{"formula": "IrPdO4", "sg": "Cmmm, orthorhombic", "xc": "M06-SX", "calculated energy band gap [eV]": 0.00}
{"formula": "NaBBr3", "sg": "P2_1/c, monoclinic", "xc": "HSE06", "calculated energy band gap [eV]": 5.59}
{"formula": "C6H2N3Cl3", "sg": "P2_1, monoclinic", "xc": "HSE06", "calculated energy band gap [eV]": 4.08}
{"formula": "Si2SnGe", "sg": "P-4m2, tetragonal", "case": "superlattice with a 2 + 2 repeat", "xc": "LC-ωPBE", "calculated energy band gap [eV]": 5.00}
{"formula": "Mg2ZrAu4Ge", "sg": "P4/mmm, tetragonal", "case": "lattice fixed to that of Mg2ZrRh4Ge", "xc": "r2SCAN+SOC", "calculated energy band gap [eV]": 0.00}
{"formula": "MnGeON", "sg": "P4/nmm, tetragonal", "xc": "HSE06", "calculated energy band gap [eV]": 0.89}
{"formula": "half-Heusler HfNiSn", "xc": "HSE06", "calculated energy band gap [eV]": 0.46, "experiment": "band gap = 0.22 eV (half-Heusler, approximate, undoped)"}
{"formula": "HfRhAl", "sg": "Pnma, orthorhombic", "xc": "r2SCAN", "calculated energy band gap [eV]": 0.00}
{"formula": "HfZr2TiS8", "sg": "Pm, monoclinic", "xc": "optB88-vdW", "calculated energy band gap [eV]": 0.67}
{"formula": "MgP2O6", "sg": "P-31m, trigonal", "xc": "r2SCAN0", "calculated energy band gap [eV]": 9.69}
{"formula": "Ti4Fe8Sn3Sb", "sg": "Pm-3m, cubic", "xc": "r2SCAN", "calculated energy band gap [eV]": 0.00}
{"formula": "Ba2AuO2F", "sg": "R-3m, rhombohedral", "case": "lattice fixed to that of Ba2AgO2F", "xc": "GW (G0W0@r2SCAN)", "calculated energy band gap [eV]": 3.86}
{"formula": "BeZnS2", "sg": "Pmn2_1, orthorhombic", "xc": "r2SCANh", "calculated energy band gap [eV]": 3.93}
{"formula": "PbMgSe2", "sg": "Pmmn, orthorhombic", "case": "[010], [100] shear strain component = +1.5%", "xc": "HSE06", "calculated energy band gap [eV]": 1.55}
{"formula": "NaPbF5", "sg": "C2/c, monoclinic", "xc": "HSE06", "calculated energy band gap [eV]": 4.89}
{"formula": "SrYNiO4", "sg": "I4mm, tetragonal", "xc": "r2SCAN+U", "calculated energy band gap [eV]": 0.00}
{"formula": "BaNi2Ga2", "sg": "I4/mmm, tetragonal", "xc": "HSEsol", "calculated energy band gap [eV]": 0.00}
{"formula": "CaHgO2", "sg": "R-3m, rhombohedral", "xc": "DD-RSH-CAM with spin-orbit coupling", "calculated energy band gap [eV]": 5.16}
{"formula": "Mn3GaC", "sg": "Pm-3m, cubic", "xc": "PBEsol+DMFT", "calculated energy band gap [eV]": 0.00}
{"formula": "AlN", "sg": "F-43m, cubic", "xc": "HSE06", "calculated energy band gap [eV]": 4.64, "experiment": "band gap = 5.34 eV (zinc blende, indirect)"}
{"formula": "SnGe", "sg": "Amm2, orthorhombic", "case": "uniaxial [100] strain of -1.5%", "xc": "PBEsol+SOC", "calculated energy band gap [eV]": 0.00}
{"formula": "Hg3WN4", "sg": "I-42m, tetragonal", "xc": "PBEsol", "calculated energy band gap [eV]": 0.00}
{"formula": "VCrB4", "sg": "P6/mmm, hexagonal", "xc": "r2SCAN", "calculated energy band gap [eV]": 0.00}
{"formula": "Tm2CdS4", "sg": "Fd-3m", "case": "on the r2SCAN structure", "xc": "DD-RSH-CAM", "remark": "4f levels left out", "calculated energy band gap [eV]": 2.69, "experiment": "optical gap = 2.4 eV (spinel, approximate, optical absorption)"}
{"formula": "Cs2PoI6", "sg": "Fm-3m, cubic", "case": "(110) plane strained biaxially by +4.5%, remaining dimensions unchanged", "xc": "HSE12", "calculated energy band gap [eV]": 2.69}
{"formula": "Rb(NH3)2Br", "sg": "C2/c", "xc": "r2SCAN+rVV10", "calculated energy band gap [eV]": 4.64}
{"formula": "In3UBr6", "sg": "P2_1/c, monoclinic", "xc": "r2SCAN+U", "calculated energy band gap [eV]": 1.83}
{"formula": "C8H18N2Te4", "sg": "C2/m", "xc": "HSE12", "calculated energy band gap [eV]": 1.53}
{"formula": "Tl2Fe2Cl7", "sg": "Cm, monoclinic", "xc": "HSE06", "calculated energy band gap [eV]": 2.32}
{"formula": "Cs2KSnF8", "sg": "P2/m, monoclinic", "xc": "r2SCAN", "calculated energy band gap [eV]": 2.24}
{"formula": "Y5Sc2", "sg": "C2/c, monoclinic", "xc": "r2SCAN", "calculated energy band gap [eV]": 0.00}
{"formula": "MgZnSeS", "sg": "P1, triclinic", "case": "(001) plane strained biaxially by +2.4%, remaining dimensions unchanged", "xc": "r2SCAN", "calculated energy band gap [eV]": 2.32}